Computed values

Crystal; Space group; System; Functional; Remark; Result
Sr2Au9Bi; R-3m; -; r²SCAN; -; bandgap calculated with spin–orbit coupling (SOC) 0.00 eV
AlMn₃Ta₂; P6₃/mmc, hexagonal; -; r²SCAN; -; "Drude plasma frequency 1.87 eV; √⟨v_F²⟩ 2.05 ×10⁵ m/s; electrical resistivity times electron MFP 30.3 ×10⁻¹⁶ Ω m²; lowest plasma frequency ω_p 1.60 eV; ħω_p (max) 1.99 eV; resistivity–mean free path product along the best axis 26.2 ×10⁻¹⁶ Ω m²"
Pa₂Pb₂O₇; Cmmm, orthorhombic; -; HSE; -; net magnetization 0.00 μ_B/atom
AgRbF₃; I4/mcm, tetragonal; -; r2SCAN + spin-orbit coupling; The undoped crystal's own electrons and holes change the coefficient by 10 μV/K or more up to 10²¹ per cm³ at 300 K, up to 10²¹ at 600 K and up to 10²¹ at 900 K, and the second set's often at heavier doping and lower temperature too. Those values, of which some even have their sign reversed, hang on the overlap, and on giving electrons and holes the same relaxation time. r2SCAN can close a real gap. HSE06 gives these bands no gap; "undoped Seebeck coefficient at 300 K in the density-of-states scattering model 12 μV/K; undoped Seebeck coefficient at 600 K in the density-of-states scattering model 24 μV/K; undoped Seebeck coefficient at 900 K in the density-of-states scattering model 25 μV/K"
VHfMg₂; P4/nmm, tetragonal; -; r²SCAN; -; "largest atomic magnetic moment 1.33 μB; μ_0M 0.00 T; absolute DOS spin polarization at E_F 0.00 %; ferromagnetic stabilization energy relative to the lowest competing magnetic order -30 meV per magnetic atom"
Cr2Te2BrCl; Pmm2; -; r2SCAN+rVV10; -; formation energy per atom -0.81 eV per atom
ZnCdS2; P-4m2; -; mBEEF; -; enthalpy of mixing ΔH_mix from the F-43m end members ZnS and CdS 20.30 meV atom⁻¹
ZrHfSrBaO₆; F-43m, cubic; -; r²SCAN; -; "shear modulus μ 99 GPa; Young's modulus 247 GPa"
Cu2CdGeSSe3; Cm; (010) surface, 16.0 Å film; AM05; doubtful: it includes the strain energy of another functional's geometry; surface energy σ 0.53 J/m^2
bismuth scandate (BiScO₃); R-3, rhombohedral; -; r²SCAN; -; "number of electrons in occupied 6s states per Bi atom 1.8; centroid of the occupied Bi 6s PDOS (E_VBM = 0) -8.48 eV; number of electrons in occupied 6p states per Bi atom 1.3; centroid of the occupied Bi 6p PDOS (E_VBM = 0) -4.15 eV; number of electrons in occupied 3d states per Sc atom 1.2; centroid of the occupied Sc 3d PDOS (E_VBM = 0) -3.12 eV"
Pd₂CoSe₂; Ibam, orthorhombic; double counting: fixed, bands: pbesol, kelvin: 600; PBEsol+DMFT at 600 K with a fixed double counting; -; relative DMFT spectral weight of the magnetic ions at the poorer gap edge (taken as 0 for no gap or a gap set by a wide band) 0.00 %
ZrHf2S2Se4; C2/m; -; rVV10; -; harmonic mean of the directional hole effective masses 0.512 m₀